Simulation summary

| Crystal | Space group | Method | Result |
|---|---|---|---|
| GaAlB2O6 | C2/c | DFT-r2SCAN | magnetic moment 0.00 μB/formula unit |
| trigonal PbInGe4N7 | P31c, no. 159 | DFT-r2SCAN | magnetic moment per formula unit 0.00 μB |